First-principles data

[r²SCAN] Ga2Ru2CaB (No. 123): size of the Ru NMR quadrupolar coupling C_Q = 89.1 MHz, highest zero-field quadrupole resonance frequency of the Ru nuclei = 24.1 MHz, V_zz at the Ga nucleus = -2.14 ×10²¹ V/m², quadrupole asymmetry parameter for gallium = 0.00, size of the Ga NMR quadrupolar coupling C_Q = 8.84 MHz, highest zero-field quadrupole resonance frequency of the Ga nuclei = 4.42 MHz
[r²SCAN] AlGa4Au3Ba2 (No. 115): size of the Al NMR quadrupolar coupling C_Q = 6.30 MHz, highest zero-field quadrupole resonance frequency of the Al nuclei = 1.89 MHz
[r2SCAN+U] CrGaF4 (No. 15): size of the Cr NMR quadrupolar coupling C_Q = 11.8 MHz, highest zero-field quadrupole resonance frequency of the Cr nuclei = 5.93 MHz
[r2SCAN+rVV10] BiSr6Sb2I3 (No. 12): size of the Sb NMR quadrupolar coupling C_Q = 79.3 MHz, highest zero-field quadrupole resonance frequency of the Sb nuclei = 23.8 MHz
[r²SCAN] Pd8GaGe2 (C2/m): size of the Ge NMR quadrupolar coupling C_Q = 10.7 MHz, highest zero-field quadrupole resonance frequency of the Ge nuclei = 1.75 MHz
[r²SCAN] ZrAg4S4 (No. 121): size of the S NMR quadrupolar coupling C_Q = 3.42 MHz, highest zero-field quadrupole resonance frequency of the S nuclei = 1.71 MHz
[r²SCAN] ZrGaSb (Fdd2): size of the Ga NMR quadrupolar coupling C_Q = 29.8 MHz, highest zero-field quadrupole resonance frequency of the Ga nuclei = 16.0 MHz, V_zz at the Sb nucleus = -18.5 ×10²¹ V/m², quadrupole asymmetry parameter for antimony = 0.54, size of the Sb NMR quadrupolar coupling C_Q = 243 MHz, highest zero-field quadrupole resonance frequency of the Sb nuclei = 69.2 MHz
[r²SCAN] Na2SrSn4 (C2/c): size of the Sr NMR quadrupolar coupling C_Q = 7.91 MHz, highest zero-field quadrupole resonance frequency of the Sr nuclei = 1.28 MHz
[r2SCAN+U] MnCuLa2O6 (No. 12): size of the Cu NMR quadrupolar coupling C_Q = 113 MHz, highest zero-field quadrupole resonance frequency of the Cu nuclei = 56.4 MHz, V_zz at the Mn nucleus = -3.03 ×10²¹ V/m², quadrupole asymmetry parameter for manganese = 0.18, size of the Mn NMR quadrupolar coupling C_Q = 24.2 MHz, highest zero-field quadrupole resonance frequency of the Mn nuclei = 7.21 MHz
[r²SCAN] KRuAsO6 (P312): size of the Ru NMR quadrupolar coupling C_Q = 433 MHz, highest zero-field quadrupole resonance frequency of the Ru nuclei = 130 MHz, V_zz at the As nucleus = 1.39 ×10²¹ V/m², quadrupole asymmetry parameter for arsenic = 0.00, size of the As NMR quadrupolar coupling C_Q = 10.5 MHz, highest zero-field quadrupole resonance frequency of the As nuclei = 5.23 MHz
[r²SCAN] Ga2Au3Rb (No. 62): size of the Ga NMR quadrupolar coupling C_Q = 13.2 MHz, highest zero-field quadrupole resonance frequency of the Ga nuclei = 7.11 MHz
[r2SCAN+rVV10] C18H15F4IrNO (No. 2): size of the O NMR quadrupolar coupling C_Q = 1.16 MHz, highest zero-field quadrupole resonance frequency of the O nuclei = 0.344 MHz